Compound  Symmetry  Theory  Isobaric heat capacity at room temperature [J/(mol K)]  Gravimetric heat capacity (T = 300 K) [kJ/(kg K)]  Electronic part of the specific heat [J/(mol K)]
zirconium oxide Zr3O  R-3c  r2SCAN  90.8  0.313  1.2
Sc5Ti3N8  R-3m  r2SCAN  306  0.635  3